Calculated properties

According to r2SCAN, BrCl (Cmcm, No. 63) has a r2SCAN band gap before spin-orbit correction of 1.96 eV. According to r²SCAN+rVV10, Hg3Al6Ge2SiAs12 (I222) has a bulk modulus of 73 GPa. According to r2SCAN, the N8NbTi7 (110) surface (Fm-3m, No. 225) (top layer Ti4N4, then Ti3NbN4 and, on the other side, top layer Ti3NbN4, then Ti4N4) has an avg. surface energy γ_s of 2.89 J m-2 and an azimuthally averaged mean surface stress (tensile > 0) of 1.2 N/m. At the r2SCAN level, Mg5NiRh4 (P4/mmm) shows a V_zz(Ni) of -2.26 ×10²¹ V/m², a Ni quadrupolar asymmetry parameter η_Q of 0.00, an absolute value of the nuclear quadrupole coupling constant of nickel of 8.84 MHz and a frequency of the uppermost Ni NQR line of 4.42 MHz. At the r²SCAN+rVV10 level, Li2MgAs2 (C2/m) shows a density ρ of 3.62 g cm⁻³, an energy of cohesion of 2.89 eV per atom and a total DOS at the Fermi energy of 0.013 per eV per atom. At the optB88-vdW level, a 2D form of HfS2Se2Ta (Cm, No. 8) (1L) shows a density of states within about 0.2 eV of the Fermi energy of 0.384 states/eV per atom. At the r2SCAN level, Au4GeInSb2 (Fmmm, No. 69) shows a 5p-projected local density of states at the Fermi level per eV per antimony atom of 0.65. At the r2SCAN level, Sc3Ir2 (I4/mmm) shows a calculated bandgap of 0.0 eV. According to LDA, Ag2Se3Si (Imm2, No. 44) has a density of states within about 0.2 eV of the Fermi energy of 0.101 states/eV per atom. According to r2SCAN, GeMg3O5 (P21/m, No. 11) has a V/N of 10 Å3/atom. According to r²SCAN+U, Br6PuRbTi (C2/c, No. 15) has a magnitude of the spin contribution to the plutonium magnetic moment in the presence of SOC of 4.67 Bohr magnetons, a magnitude of the spin contribution to the titanium magnetic moment in the presence of SOC of 1.64 Bohr magnetons and a spin contribution to the total magnetic moment with SOC of 6.86 μB per formula unit. According to HSE06, Cl6MgMn (C2, No. 5) has a highest Mn on-site moment magnitude within atom-centered spheres of 3.18 Bohr magnetons. At the r2SCAN level, the 99Ru Mössbauer parameters of IrLa2Mg4Ru (Amm2, No. 38) shows a Ru isomer shift relative to Ru metal of -0.22 mm/s, a ruthenium nuclear quadrupole coupling e²Qq of 0.91 mm/s, a V_zz(Ru) of 11.8 ×10²¹ V/m² and a Ru quadrupolar asymmetry parameter η_Q of 0.31. According to r2SCAN, BaMg5P4 (P-3m1, No. 164) (+1.5% uniaxial strain parallel to [1-100]) has an average strain perpendicular to the loading direction of -0.446 %. According to r2SCAN, Ga3Mg3Rh2Ru (P-62m, No. 189) has an Im ε_inter at ħω = 3 eV of 11 and an Im ε_inter at ħω = 5 eV of 7.2. According to r2SCAN, O4TbY (Cm, No. 8) has an electron effective mass along [10−1] of 0.61 m₀, an electron effective mass along the b axis of 1.8 m₀ and an electron m* at 2° relative to [101] of 11 m₀. At the HSE06 level, C3Li4 (C2/m, No. 12) shows a calculated smallest direct band-gap energy E_g,dir of 2.89 eV. At the HSE06 level, C substituting for O paired with Ta substituting for Zr (CO–TaZr) in monoclinic O2Zr shows a metastable (0/-) defect level above the top of the valence band of 2.56 eV and a metastable (0/-) defect level below the bottom of the conduction band of 2.64 eV. At the r2SCAN level, CuFe3Nb2 (P63/mmc, No. 194) shows a V_zz(Cu) of -0.29 ×10²¹ V/m², a Cu quadrupolar asymmetry parameter η_Q of 0.00, an absolute value of the nuclear quadrupole coupling constant of copper of 1.55 MHz and a frequency of the uppermost Cu NQR line of 0.773 MHz. At the DD-r²SCANH level, CoPS (Pbca, No. 61) shows a calculated bandgap of 1.6 eV. When CoPS (pyrite-type derivative, tetragonal) is measured, the band gap is 0.4 eV (298 K). According to r2SCAN, a neutral Nb vacancy defect (VNb) in fergusonite NbO4Y (Nb-rich chemical potentials) (remark: ends as O on Nb's site beside a vacancy of O) has an unrelaxed E_form of 18.55 eV and a change in total magnetic moment of 1 Bohr magnetons. According to r2SCAN, Ge2IrPr (Immm, No. 71) has a 5d-projected local density of states at the Fermi level per eV per praseodymium atom of 0.45, a 5d-projected local density of states at the Fermi level per eV per iridium atom of 0.38, a 4s-projected local density of states at the Fermi level per eV per germanium atom of 0.023 and a 4p-projected local density of states at the Fermi level per eV per germanium atom of 0.23. At the r2SCAN level, B20 CoGe (P213) shows a formation enthalpy of 0.0 eV per atom. At the r²SCAN+U and HSE06 level, Ba2ZrMoO6 (I4/mmm) shows a static ε_r of 33. According to r2SCAN, Ba8In2Ir (C2/m, No. 12) has a density of states at the Fermi level of 0.74 per eV per atom. According to r²SCAN, of the electrons alone, at long wavelengths, BaO2 (Pa-3, No. 205) has an optical birefringence of 0.000 and a refractive index (RI) of 1.801. Experimentally, BaO2 (I4/mmm) has a refractive index of 1.85 (at 589 nm, greatest principal value). According to r²SCAN+U, a randomly substituted solid solution of LuVxRh1−xO3 (x = 0.5) (Pnma, No. 62) has a formation enthalpy of -2.9 eV per atom. At the r²SCAN+rVV10 level, a film of cubic Cu3NbS4(110) on cubic AlP(110) shows a shortest interatomic distance across the interface of 2.20 Å. At the r²SCAN+rVV10 level, C20H22F4I2N4O2 (P-1, No. 2) shows a mean Bader atomic volume of carbon of 8.4 Å3, a mean Bader atomic volume of hydrogen of 6.0 Å3, a mean Bader atomic volume of oxygen of 16.8 Å3, a mean Bader atomic volume of nitrogen of 14.5 Å3, a mean Bader atomic volume of iodine of 45.0 Å3 and a mean Bader atomic volume of fluorine of 15.0 Å3. At the r2SCAN level, the BiO3Rh (010) surface (Cmcm, No. 63) shows a surface energy σ of 0.9 J m-2. At the r²SCAN+rVV10 level, ordered Rb0.5K0.5InI2 (P2/m, No. 10) shows a hole mass 2° off the a-axis of 2.6 m₀, a m*_h,b of 2.8 m₀ and an effective mass of holes at 2° to the ab-plane normal of 4.1 m₀. According to vdW-DF-cx, CrB-type NbB (Cmcm) has a formation enthalpy of -0.8 eV per atom.